r²SCAN predicts that BeHg2Te3 (Cmc21) has a unit-cell volume of 729.6 Å³ and a number of atoms in the cell of 24. r2SCAN+rVV10 predicts that ZnIn6Sb2 (P-62m) has a unit-cell volume of 234.4 Å³, a number of atoms in the cell of 9 and a volume per atom of 26.04 Å³. r2SCAN+rVV10 predicts that Sc3RhCo2Ge3 (Amm2) has a unit-cell volume (18 atoms) of 276.5 Å³. PBE+D3 gives B2NP (Cm) a unit-cell volume (8 atoms) of 78.41 Å³ and a volume per atom of 9.801 Å³. PBE+D3(BJ) predicts that magnesium diiodide (R-3m) has a unit-cell volume (hexagonal axes, 9 atoms) of 302.2 Å³. r²SCAN predicts that Mg2HgZnTe4 (Pmm2) has a unit-cell volume of 262.6 Å³ and a number of formula units Z of 1. GGA-PBEsol gives Sc2AlTl (Fm-3m) a unit-cell volume (Z = 4) of 331.2 Å³. DFT-LDA predicts that AgZn2AlS4 (I-42m) has a unit-cell volume of 310.5 Å³ and a number of formula units Z of 2. r²SCAN predicts that BaB2Se6 (Cmce) has a unit-cell volume (Z = 4) of 924.5 Å³. DFT-LDA gives Y2ScGaN4 (R3m) a unit-cell volume (hexagonal axes, 24 atoms) of 287.3 Å³. GGA-PBEsol predicts that Sn4S2SeTe (Cm) has a unit-cell volume of 416.9 Å³, a number of formula units Z of 2 and a volume per atom of 26.06 Å³. r²SCAN gives Sc2AlN3 (Immm) a unit-cell volume of 125.7 Å³ and a number of formula units Z of 2. r²SCAN gives MgNiSb (Pnma) a unit-cell volume (Z = 4) of 218.0 Å³ and a volume per atom of 18.17 Å³. GGA-PBEsol predicts that PuGe3 (Pm-3m) (remark: not the ground state) has a unit-cell volume (Z = 1) of 73.16 Å³. PW91 predicts that ZrSiGeC (R3m) has a unit-cell volume (hexagonal axes, Z = 3) of 225.8 Å³. GFN1-xTB (tight binding) gives tetradymite-type Bi2Te2Se (R-3m) a unit-cell volume (hexagonal axes) of 426.7 Å³ and a number of formula units Z of 3.